First-principles data

PET-MAD-S 1.6 (machine-learned potential) predicts that Al2MoO6 in P42/mnm (remark: without LO-TO splitting) has a highest zone-center phonon of 897 cm-1.

DD-RSH-CAM predicts that a gallium-on-aluminum antisite defect in Ga3Al2P3S3 in Pmm2, no. 25 has a transition level above valence band (+1/0) of 0.15 eV and a transition level below conduction band (+1/0) of 2.81 eV.

HSE06 predicts that the gallium-carbon pair (Ga_Si–C_O) in α-quartz silica (remark: C_O–Ga_Si(+1) has rearranged away from the named sites; C_O–Ga_Si can rearrange into a lower defect) has a transition level above valence band (+1/0) of 3.98 eV and a transition level below conduction band (+1/0) of 3.81 eV.

r²SCAN gives ScZrZn6 in Amm2, no. 38 a mean Bader charge (Sc) of 1.48 e, a mean Bader charge (Zr) of 1.36 e and a mean Bader charge (Zn) of -0.47 e.

r²SCAN+rVV10 gives C2H10As2N2O4 in C2/c, no. 15 (remark: without LO-TO splitting) a highest zone-center phonon of 3110 cm-1.

r²SCAN predicts that SrIrIn3Ga in Pmma, no. 51 has an electrons per atom (filled shells, Ga 4s) of 1.1, a band centre from the Fermi level (filled shells, Ga 4s) of -6.67 eV, an electrons per atom (filled shells, Ga 4p) of 2.1 and a band centre from the Fermi level (filled shells, Ga 4p) of -3.83 eV.

r²SCAN gives the 99Ru Mössbauer spectrum of Ta6Cr5Ru in Immm an isomer shift against Ru metal (Ru) of 0.15 mm/s, a quadrupole coupling (Ru) of -0.03 mm/s, a field gradient Vzz (Ru) of -0.41 ×10²¹ V/m² and a field gradient's asymmetry (Ru) of 0.58.

r²SCAN gives CrV3O10 in P-4m2, no. 115 a mean field temperature of 217 K, a Curie Weiss temperature of 217 K and a magnon bandwidth of 242 meV.

HSE06 predicts that the (001) surface of MgHg2CdS4 in I-42m (ending in half a plane of Hg over 2 S, from the bulk band edges) has a surface electron affinity of 4.65 eV.

r²SCAN gives a (40-1)-oriented surface of Li2Nd3In4 in C2/m, no. 12 a surface energy of 0.90 J/m2.

r²SCAN gives iridium-193 Mössbauer spectra of NiRuIr3 in P2_1/m, no. 11 a mean isomer shift against Ir metal of 0.46 mm/s.

r²SCAN+rVV10 predicts that KC6O3NH2Cl2 in P-1, no. 2 has an elastic constant (C11) of 22.3 GPa, an elastic constant (C12) of 16.0 GPa, an elastic constant (C13) of 7.8 GPa, an elastic constant (C22) of 21.0 GPa, an elastic constant (C23) of 9.4 GPa and an elastic constant (C33) of 32.6 GPa.

r²SCAN predicts that Sc6Ni16Ga7 in Fm-3m, no. 225 has a plasma frequency of 3.00 eV, a rms Fermi velocity of 2.47 ×10⁵ m/s and a resistivity times mean free path of 15.1 ×10⁻¹⁶ Ω m².

r²SCAN predicts that ZrRhP in Pnma, no. 62 has an interband ε2 (3 eV) of 18 and an interband ε2 (5 eV) of 9.8.

r²SCAN predicts that YScBi2O8 in P2, no. 3 (remark: doubtful) has a hole mass (harmonic mean over directions) of 2.498 m_e.

r²SCAN+U gives MnGaAlO4 in Cmcm, no. 63 (temperature: 300 K) a lattice thermal conductivity of 14 W/(m K), an isotopically pure lattice thermal conductivity of 14 W/(m K), a lattice thermal conductivity in 100 nm grains of 9.0 W/(m K), a lattice thermal diffusivity of 5.2 mm²/s, an isochoric heat capacity of 2.68 MJ/(m³ K) and a heat capacity weighted anharmonic linewidth percent of frequency of 1.4.